Compound & Case & Method & Frequency at which the normalised accumulated lattice thermal conductivity reaches 50% [1/cm] & Frequency at which the normalised accumulated lattice thermal conductivity reaches 90% [1/cm] \\
\hline
lambda-lanthanum orthoborate & T/K = 600 & r²SCAN & 67 & 245 \\